Ti₂HfZn (No. 139), cell parameters taken from Ti₂NbZn by DFT (r2SCAN) → bulk resistivity × MFP, basal plane 21.63 10⁻¹⁶ Ω m², ρλ figure of merit for c-axis transport 25.85 10⁻¹⁶ Ω m²
Pd₂AgB (No. 160) by DFT (r2SCAN) → bulk resistivity × MFP, basal plane 15.24 10⁻¹⁶ Ω m², ρλ figure of merit for c-axis transport 11.84 10⁻¹⁶ Ω m²